At the PBEsol level, SrAuAg (No. 187) shows a resistivity times mean free path, ρλ (mean over directions) of 17.47 10⁻¹⁶ Ω m², a resistivity times mean free path, ρλ (in the basal plane) of 14.83 10⁻¹⁶ Ω m², a resistivity times mean free path, ρλ (along c) of 27.16 10⁻¹⁶ Ω m², a Poisson's ratio (Hill average) of 0.341, a longitudinal speed of sound in a polycrystal of 2.974 km/s and a transverse speed of sound in a polycrystal of 1.462 km/s.
According to PBEsol, TiCu2Ag (No. 99) has a resistivity times mean free path, ρλ (mean over directions) of 8.305 10⁻¹⁶ Ω m², a resistivity times mean free path, ρλ (in the basal plane) of 7.097 10⁻¹⁶ Ω m², a resistivity times mean free path, ρλ (along c) of 12.59 10⁻¹⁶ Ω m², a Poisson's ratio (Hill average) of 0.373, a longitudinal speed of sound in a polycrystal of 4.762 km/s and a transverse speed of sound in a polycrystal of 2.141 km/s.
According to PBEsol, SrZrPd2 (P4/mmm) has a resistivity times mean free path, ρλ (mean over directions) of 14.29 10⁻¹⁶ Ω m², a resistivity times mean free path, ρλ (in the basal plane) of 12.91 10⁻¹⁶ Ω m², a resistivity times mean free path, ρλ (along c) of 18.14 10⁻¹⁶ Ω m², a Poisson's ratio (Hill average) of 0.326, a longitudinal speed of sound in a polycrystal of 4.026 km/s and a transverse speed of sound in a polycrystal of 2.048 km/s.